Task: estimate the DFT (r2SCAN) result for monoclinic Dy₄Ni₂InGe₄ (space group C2/m, #12).
Answer: free-carrier plasma energy without interband screening 2.55 eV, lowest of the three principal unscreened plasma energies 2.15 eV, ħω of the lowest plasmon 15.31 eV, solar energy absorption of an opaque layer 49 %, fraction of daylight transmitted by a 10-nm-thick film 23 % and hyperbolic bandwidth 0.00 eV

Task: estimate the DFT (r2SCAN) result for tetragonal YFeCoSi₂ (space group I4̄m2, #119).
Answer: free-carrier plasma energy without interband screening 4.12 eV, lowest of the three principal unscreened plasma energies 3.70 eV, ħω of the lowest plasmon 18.07 eV, localised surface plasmon Q factor (−ε_1/ε_2) for 633 nm light 0.07, solar energy absorption of an opaque layer 50 % and fraction of daylight transmitted by a 10-nm-thick film 40 %

Task: estimate the DFT (r2SCAN) result for ScRu2Ga (space group P4/mmm).
Answer: free-carrier plasma energy without interband screening 5.94 eV, lowest of the three principal unscreened plasma energies 5.46 eV, ħω of the lowest plasmon 14.61 eV, solar energy absorption of an opaque layer 43 %, fraction of daylight transmitted by a 10-nm-thick film 31 % and hyperbolic bandwidth 0.00 eV

Q: What does DFT (r2SCAN) give for hexagonal Ca₃Pd₂In₃Ge (space group P6̄2m, #189)?
A: The free-carrier plasma energy without interband screening is 3.59 eV, the lowest of the three principal unscreened plasma energies is 3.51 eV, the ħω of the lowest plasmon is 11.54 eV, the solar energy absorption of an opaque layer is 40 %, the fraction of daylight transmitted by a 10-nm-thick film is 20 % and the hyperbolic bandwidth is 0.00 eV.

Q: What does DFT (r2SCAN) give for orthorhombic ScNi (space group Cmcm, #63)?
A: The free-carrier plasma energy without interband screening is 4.51 eV, the lowest of the three principal unscreened plasma energies is 3.07 eV, the ħω of the lowest plasmon is 11.71 eV, the localised surface plasmon Q factor (−ε_1/ε_2) for 633 nm light is 0.05, the solar energy absorption of an opaque layer is 41 % and the fraction of daylight transmitted by a 10-nm-thick film is 25 %.

Task: estimate the DFT (r2SCAN) result for La2Pt4AuGe3 (space group P-4m2).
Answer: free-carrier plasma energy without interband screening 4.27 eV, lowest of the three principal unscreened plasma energies 2.79 eV, ħω of the lowest plasmon 13.15 eV, localised surface plasmon Q factor (−ε_1/ε_2) for 633 nm light 0.11, solar energy absorption of an opaque layer 43 % and fraction of daylight transmitted by a 10-nm-thick film 32 %

Q: What does DFT (r2SCAN) give for tetragonal Sr₂Ni₄ZnSb₃ (space group P4̄m2, #115)?
A: The free-carrier plasma energy without interband screening is 3.97 eV, the lowest of the three principal unscreened plasma energies is 3.29 eV, the ħω of the lowest plasmon is 13.99 eV, the localised surface plasmon Q factor (−ε_1/ε_2) for 633 nm light is 0.38, the solar energy absorption of an opaque layer is 45 % and the fraction of daylight transmitted by a 10-nm-thick film is 41 %.

Task: estimate the DFT (r2SCAN) result for Mg7Al13 (space group P-3m1).
Answer: free-carrier plasma energy without interband screening 5.46 eV, lowest of the three principal unscreened plasma energies 4.80 eV, ħω of the lowest plasmon 13.95 eV, localised surface plasmon Q factor (−ε_1/ε_2) for 633 nm light 1.6, solar energy absorption of an opaque layer 15 % and fraction of daylight transmitted by a 10-nm-thick film 12 %

Q: What does DFT (r2SCAN) give for cubic ScTiCuGa (space group F4̄3m, #216)?
A: The free-carrier plasma energy without interband screening is 1.70 eV, the ħω of the lowest plasmon is 14.36 eV, the solar energy absorption of an opaque layer is 48 %, the fraction of daylight transmitted by a 10-nm-thick film is 36 % and the mean imaginary part of the interband dielectric function from 800 to 2500 nm is 35.

Task: estimate the DFT (r2SCAN) result for tetragonal La₂IrPd₃Ge₄ (space group P4̄m2, #115).
Answer: free-carrier plasma energy without interband screening 3.98 eV, lowest of the three principal unscreened plasma energies 1.62 eV, ħω of the lowest plasmon 13.32 eV, localised surface plasmon Q factor (−ε_1/ε_2) for 633 nm light 0.29, solar energy absorption of an opaque layer 42 % and fraction of daylight transmitted by a 10-nm-thick film 35 %

Q: What does DFT (r2SCAN) give for orthorhombic Sc₆MgIr₅ (space group Immm, #71)?
A: The free-carrier plasma energy without interband screening is 3.01 eV, the lowest of the three principal unscreened plasma energies is 2.89 eV, the ħω of the lowest plasmon is 13.17 eV, the localised surface plasmon Q factor (−ε_1/ε_2) for 633 nm light is 0.51, the solar energy absorption of an opaque layer is 41 % and the fraction of daylight transmitted by a 10-nm-thick film is 41 %.

Task: estimate the DFT (r2SCAN) result for trigonal Mg₇Zn₂ (space group P3̄m1, #164).
Answer: free-carrier plasma energy without interband screening 6.93 eV, lowest of the three principal unscreened plasma energies 6.80 eV, ħω of the lowest plasmon 11.25 eV, localised surface plasmon Q factor (−ε_1/ε_2) for 633 nm light 2.2, solar energy absorption of an opaque layer 13 % and fraction of daylight transmitted by a 10-nm-thick film 19 %

Task: estimate the r²SCAN+rVV10 result for orthorhombic InSn₄Se₅ (space group Immm, #71).
Answer: free-carrier plasma energy without interband screening 2.55 eV, lowest of the three principal unscreened plasma energies 2.37 eV, ħω of the lowest plasmon 15.33 eV, onset of interband transitions 0.35 eV, solar energy absorption of an opaque layer 44 % and fraction of daylight transmitted by a 10-nm-thick film 12 %

Task: estimate the DFT (r2SCAN) result for orthorhombic Au₂GaSn (space group Pmmn, #59).
Answer: free-carrier plasma energy without interband screening 6.58 eV, lowest of the three principal unscreened plasma energies 5.99 eV, ħω of the lowest plasmon 12.15 eV, localised surface plasmon Q factor (−ε_1/ε_2) for 633 nm light 0.91, solar energy absorption of an opaque layer 23 % and fraction of daylight transmitted by a 10-nm-thick film 17 %

Q: What does DFT (r2SCAN) give for tetragonal Sr₂Ir₄AlGe₃ (space group P4̄m2, #115)?
A: The free-carrier plasma energy without interband screening is 3.89 eV, the lowest of the three principal unscreened plasma energies is 2.86 eV, the ħω of the lowest plasmon is 14.72 eV, the localised surface plasmon Q factor (−ε_1/ε_2) for 633 nm light is 0.13, the solar energy absorption of an opaque layer is 43 % and the fraction of daylight transmitted by a 10-nm-thick film is 30 %.

Task: estimate the DFT (r2SCAN) result for ZrMoB3 (space group Cmcm).
Answer: free-carrier plasma energy without interband screening 4.36 eV, lowest of the three principal unscreened plasma energies 3.86 eV, ħω of the lowest plasmon 22.55 eV, localised surface plasmon Q factor (−ε_1/ε_2) for 633 nm light 0.05, solar energy absorption of an opaque layer 42 % and fraction of daylight transmitted by a 10-nm-thick film 22 %